Simulation summary

TlNdS2 (thallium neodymium sulfide) [No. 166] by r2SCAN+rVV10 (remark: 4f moments left out) -> net magnetic moment μ 0.0 μ_B/atom
NbPt2/ZnO (0001) by r²SCAN -> interfacial energy σ 0.26 J m-2
CuAsO2 [No. 5] by r²SCAN -> elastic constant C46 -8.9 GPa
Ni4SnAs3 (nickel tin arsenide) [No. 44] by r²SCAN -> net magnetic moment μ 0.0 μ_B/atom
SrB2S4 [P21/c], Li on Sr's site by r2SCAN with HSE06 band edges (remark: further charges may be stable) -> zero-phonon line (ZPL) for electron capture at q = 0 3.30 eV, lattice relaxation energy for electron capture by the 0 charge state 0.49 eV, mean phonon energy of the q → q − 1 electron-capture transition with q = 0 48 meV, Huang–Rhys factor S (lower bound, electron capture, q = 0) 10.3, classical ΔEb for nonradiative electron capture at charge 0 4.02 eV, photoluminescence peak energy for radiative recombination of a conduction-band electron with the defect in charge state 0 2.81 eV
3C-SiC [No. 216], (V_Si–H_i) defect complex by r²SCAN (remark: v_Si–H_i can rearrange into a lower defect; v_Si can rearrange into a lower defect) -> binding energy (isolated defects minus complex) for V_Si^- + H_i^+ -> (V_Si-H_i)^0 3.90 eV, binding energy (isolated defects minus complex) for V_Si^0 + H_i^- -> (V_Si-H_i)^- 4.38 eV
In(NH3)F3 [No. 39] by r2SCAN+rVV10 -> electric field gradient Vzz at In -13.2 ×10²¹ V/m², quadrupole asymmetry parameter for indium 0.02, In NQCC (absolute value) 246 MHz, frequency of the uppermost In NQR line 41.0 MHz, electric field gradient Vzz at N -3.83 ×10²¹ V/m², quadrupole asymmetry parameter for nitrogen 0.14
Ge3Sn6C [No. 160] by PET-OMAD-S (machine-learned potential) -> C44 18.84 GPa, Voigt-Reuss-Hill Poisson ratio ν_VRH 0.325, empirically predicted hardness HV 3.194 GPa, longitudinal acoustic velocity (polycrystalline average) 3.747 km/s, polycrystalline transverse sound velocity 1.909 km/s, θD from the mean sound velocity 212.4 K